Computed values

Formula; Symmetry; Theory; Real permittivity ε′ at 633 nm; Imaginary part of the dielectric function at 633 nm
Mg2SbSe; R-3m; r²SCAN; -0.73; 4.7
MoNb; Cmmm; r²SCAN; -5.5; 29
MgPtZn; P-62m; r²SCAN; -18; 15
Mg6Sr2Zn; C2/m; r²SCAN; -15; 11
BaCu3Se3; Pm-3n; r²SCAN; 4.8; 0.72
Sc2GaAl3; Fmmm; r²SCAN; -0.22; 20
AuSb2Sr4; R-3m; r²SCAN+rVV10; 7.7; 7.2
AuPd6Ti2; C2/m; r²SCAN; 8.3; 34
Al3FeNb2; P6_3/mmc; r²SCAN; 2.9; 23
Co5CuS8; F-43m; r²SCAN; 9.7; 13
ordered MgGa0.5Al0.5; P4/mmm; r²SCAN; -22; 36
Ga3NiPd2Sc3; P-62m; r²SCAN; 0.45; 24
AgAuZn5; P4/mmm; r²SCAN; -28; 21
AgGa3Y4; P4/mmm; r²SCAN; -4.0; 24
CoEuH6La; F-43m; r²SCAN; 5.9; 5.8
Ti4CoGe; P4/mcc; r²SCAN; 3.8; 20
Al5Ni3Zr2; Cmc2_1; r²SCAN; 0.49; 22
CrRu4Ti5; P4/mmm; r²SCAN; 23; 35
CaGeSi; P2/m; r²SCAN; 19; 8.9
Ag5AlMg6; Immm; r²SCAN; -26; 23
N4Ta2Zr; Cmcm; r²SCAN; 1.1; 7.1
H4MnRh3; Pm-3m; r²SCAN; 2.4; 26
AlHfNiPt; F-43m; r²SCAN; 5.2; 8.4
Be2Lu3Si4; C2/m; r²SCAN; 8.9; 23